Simulation summary

* Na2LiCe3S6 (C2/m): DFT (r2SCAN) formation energy relative to the convex hull 19 meV atom⁻¹, E_coh per atom 4.85 eV per atom, ρ 3.81 g/cm^3
* BaCuSi2P3 (P21/m), As_P, 4f position, fractional coordinates 0.38, 0.55, 0.25, optimal growth conditions for forming this defect: r²SCAN with HSE06 band edges formation energy in the 0 charge state with the Fermi level at the valence band maximum 0.08 eV
* RbNaSnO3 (C2/c): DFT (r2SCAN) principal component of the electric field gradient at the rubidium site 8.19 ×10²¹ V/m², η of the EFG at Rb 0.18, Rb quadrupolar coupling constant C_Q (absolute value) 26.4 MHz, position of the highest-frequency peak in the rubidium NQR spectrum 13.3 MHz, principal component of the electric field gradient at the sodium site 0.54 ×10²¹ V/m², η of the EFG at Na 0.12
* Pb2V5O12 (P2/c): r²SCAN+U occupation n_2p per O atom 4.8, band center ε_2p − E_VBM of occupied O states -4.14 eV
* AlTa on amorphous SiO2: r²SCAN with HSE06 band edges (remark: a learned potential made the glass; doubtful) hole injection barrier 5.231 eV
* Fe5Pd (F-43m): DFT (r2SCAN) ρ 8.30 g/cm^3, energy relative to the most stable decomposition products 168 meV atom⁻¹, E_coh per atom 4.45 eV per atom, total DOS at the Fermi energy 0.79 per eV per atom
* VWMo (Amm2): DFT (r2SCAN) imaginary part of the interband dielectric function at 0.5 eV 79, imaginary part of the interband dielectric function at 0.75 eV 49, imaginary part of the interband dielectric function at 1 eV 40, imaginary part of the interband dielectric function at 1.25 eV 38, imaginary part of the interband dielectric function at 1.5 eV 32, imaginary part of the interband dielectric function at 2 eV 26
* CaPdO3 (Cmcm), neutral V_O (4-fold site), 30-atom host supercell, chemical potentials taken from the elemental phases: DFT (r2SCAN) formation enthalpy 2.26 eV
* thortveitite-type Er2Si2O7: DFT (r2SCAN) elastic stiffness C11 328 GPa, elastic stiffness C12 97.2 GPa, elastic stiffness C13 118 GPa, elastic stiffness C22 213 GPa, elastic stiffness C23 130 GPa, elastic stiffness C33 220 GPa
* ZrCo2P2 (P-3m1), +1% uniaxial strain along [11-20]: MACE-MPA-0 (machine-learned potential) lowest Γ-point phonon frequency excluding acoustic modes (imaginary reported as negative) 144.5 1/cm
* AgIn2S3Cl (R-3m): hybrid DFT (HSE06) computed E_g^dir 1.94 eV, computed energy gap including spin-orbit interaction 1.90 eV
* MgSi12C12(11-20) slab (P3m1): DFT (r2SCAN) surface energy per unit area 3.02 J m⁻²
* L12 LuAl3, hole-type charge carriers: r²SCAN+SOC (remark: The undoped crystal's own electrons and holes change the coefficient by 10 μV/K or more up to 10²¹ per cm³ at 300 K, up to 10²¹ at 600 K and up to 10²¹ at 900 K, and the second set's often at heavier doping and lower temperature too. Those values, of which some even have their sign reversed, hang on the overlap, and on giving electrons and holes the same relaxation time. r2SCAN can close a real gap. HSE06 gives these bands no gap) thermopower S with 1e+18 carriers/cm³ at 900 K 0 uV/K, thermopower S with 1e+19 carriers/cm³ at 900 K 0 uV/K, thermopower S with 1e+20 carriers/cm³ at 900 K 0 uV/K, thermopower S with 1e+21 carriers/cm³ at 900 K -1 uV/K
* V2CrAl (P4/mmm): DFT (r2SCAN) closest V–Cr contact distance 2.56 Å, closest V–Al contact distance 2.68 Å
* NaCl-type LaAs, hole-type charge carriers: r²SCAN+SOC (remark: The undoped crystal's own electrons and holes change the coefficient by 10 μV/K or more up to 10¹⁹ per cm³ at 300 K, up to 10²⁰ at 600 K and up to 10²⁰ at 900 K, and the second set's often at heavier doping and lower temperature too. Those values, of which some even have their sign reversed, hang on the overlap, and on giving electrons and holes the same relaxation time. r2SCAN can close a real gap. HSE06 gives these bands no gap) thermopower S with 1e+18 carriers/cm³ at 600 K -56 uV/K, thermopower S with 1e+19 carriers/cm³ at 600 K -40 uV/K, thermopower S with 1e+20 carriers/cm³ at 600 K 94 uV/K, thermopower S with 1e+21 carriers/cm³ at 600 K 101 uV/K
* ZrNbTe4 (C2/m): rVV10 (remark: without LO-TO splitting) ω_max(Γ) 217 1/cm
* C13H12Cl3N3Zn (P-1): r²SCAN+rVV10 formation energy relative to the convex hull 152 meV atom⁻¹, E_coh per atom 4.90 eV per atom, ρ 1.80 g/cm^3
* Tl3NpBr2F6 (P-3m1): hybrid DFT (HSE06) computed band gap 1.10 eV
* Hf2In5 (P4/mbm): DFT (r2SCAN) imaginary part of the interband dielectric function at 3 eV 20, imaginary part of the interband dielectric function at 5 eV 9.5
* TaRhAuZn (P4mm): DFT (r2SCAN) V/N 15.4 Å3/atom
* ScPdAs (Pnma): DFT (r2SCAN) shear modulus 60.1 GPa, Young's modulus 156 GPa, Poisson's ratio ν 0.30, ρ 7.33 g/cm^3, K 130 GPa, A^U 0.12
* SrCaMg2Cu4 (P4/mmm), m/n superlattice, m = 2, n = 2: DFT (r2SCAN) computed band gap 0.00 eV
* Ca4Co3Ir3Pb2 (R-3m): DFT (r2SCAN) magnetization M 0.38 μB per atom
* GaAlPSb (Pm), Se_Sb (site 2 of 2), 1/8 substitution: hybrid DFT (HSE06) computed widest gap in the density of states around E_F 1.041 eV, computed energy separation between the highest filled and lowest empty states 0.000 eV
* C8H8N2O (P-1): r²SCAN+rVV10 closest H–N contact distance 1.04 Å, closest C–H contact distance 1.08 Å, closest C–N contact distance 1.16 Å, closest C–O contact distance 1.25 Å, nearest-neighbour spacing d(C–C) 1.38 Å
* Ba4SbTe2Br (I4/mmm): vdW-DF-cx lowest Γ-point phonon frequency excluding acoustic modes (imaginary reported as negative) 37.65 1/cm
* VHf3NbC5(010) slab (Imm2), 9.0 Å thick layer: PET-MAD-S 1.6 (machine-learned potential) surface energy per unit area 1.71 J m⁻²
* Gd3NiGa5 (P-62m): DFT (r2SCAN) plasma energy ħω_p 2.51 eV, v_F,rms 4.33 ×10⁵ m/s, ρ_0 × λ 35.5 ×10⁻¹⁶ Ω m², plasma frequency along the direction where it is lowest 2.39 eV, maximum Drude plasma frequency 2.56 eV, ρλ product along the best axis 35.2 ×10⁻¹⁶ Ω m²
* BaInGaF6 (P3m1), Er on In's site: hybrid DFT (HSE06) (remark: further charges may be stable; 4f levels left out) (0/2+) transition level above the valence band 2.49 eV, (0/2+) transition level below the conduction band 2.32 eV
* Ta4In (C2/m): DFT (r2SCAN) colour parameter L* 79, redness (a*) -1, b* 3, colour coordinate C* (CIELAB) 3
* Y2ZrS5 (Pnma): DFT (r2SCAN) bulk modulus 90 GPa
* Fe(110) in contact with C54-structured TiSi2(010): r²SCAN+rVV10 interface distance d_int 1.66 Å